perovskite potassium trifluoronickelate (Pm-3m) / revTPSS / unit-cell volume: 64.85 Å³ / number of atoms in the cell: 5